r2SCAN predicts that ScSi₃C₃ (#12) has a shear modulus of 143 GPa and a Young's modulus of 339 GPa.

r2SCAN gives YCN₂F (#63) (at 600 K) a lattice thermal conductivity of 3.5 W/(m K), an isotopically pure lattice thermal conductivity of 3.5 W/(m K), a lattice thermal conductivity in 100 nm grains of 3.0 W/(m K), a lattice thermal diffusivity of 1.2 mm²/s, an isochoric heat capacity of 3.01 MJ/(m³ K) and a heat capacity weighted anharmonic linewidth percent of frequency of 4.7.

r2SCAN+rVV10 predicts that C₁₂H₁₈Cd₃N₁₂O₂S₄ (#2) has an elastic constant (C44) of 7.4 GPa, an elastic constant (C55) of 8.5 GPa, an elastic constant (C66) of 15.7 GPa, an elastic constant (C14) of 2.3 GPa, an elastic constant (C15) of 4.5 GPa and an elastic constant (C16) of 1.0 GPa.

r2SCAN predicts that Sn₂AgNi (#164) has a nearest neighbours (Ni–Sn) of 2.61 Å and a nearest neighbours (Ni–Ag) of 2.71 Å.

r2SCAN+rVV10 predicts that cubic Li (100)/orthorhombic Ir₂Si (100) has a work of separation of 3.34 J/m², a shortest distance across of 2.47 Å and a contact potential of -1.82 eV.

PBE0 gives FeO₂ (#102) (+1.6% uniaxial strain along [100], other dimensions held) a calculated band gap of 1.84 eV.

PBEsol gives GaCo₆MgC₂ (#225) a calculated band gap of 0.00 eV.

r2SCAN predicts that Y5In2Ge (I4/mcm) has an electrons per atom (filled shells, Y 4d) of 1.9, a band centre from the Fermi level (filled shells, Y 4d) of -1.57 eV, an electrons per atom (filled shells, In 5s) of 1.1, a band centre from the Fermi level (filled shells, In 5s) of -5.91 eV, an electrons per atom (filled shells, In 5p) of 2.5 and a band centre from the Fermi level (filled shells, In 5p) of -1.81 eV.

r2SCAN gives Cu₂BaSiSeS₃ (#1) an electron density of states mass of 0.45 m_e, an effective density of conduction states at 300 K of 7.7e+18 per cm³, a distance to the next conduction band of 1.04 eV, a hole mass of 1.4 m_e, a hole density of states mass of 1.7 m_e and an effective density of valence states at 300 K of 5.5e+19 per cm³.

r2SCAN with HSE06 band edges gives a native Cs interstitial in MgCsH₃ (#166) (in equilibrium with the phases into which the crystal would decompose) (remark: further charges may be stable) a formation energy with Fermi level in mid gap of 2.08 eV.

r2SCAN gives PuYbSi₂O₇ (#5) a magnetic moment of 0.00 μB per atom.

r2SCAN gives CuRh₂Sc (#123) a formation energy of -0.56 eV per atom.

r2SCAN+U predicts that FeOF (#4) has a calculated least direct gap of 2.55 eV.

r2SCAN gives Pd₄Ti₂HfAs₄ (#6) a states at Fermi level with spin-orbit coupling of 0.14 per eV per atom.

r2SCAN predicts that CuPt₆Mo (#123) has a mean interband ε2 from 800 to 2500 nm of 72.

r2SCAN+rVV10 gives C₈H₇I₂NS₂ (#33) a field gradient Vzz (N) of -6.15 ×10²¹ V/m², a field gradient's asymmetry (N) of 0.12, a quadrupole coupling size (N) of 3.04 MHz and a highest NQR line (N) of 2.37 MHz.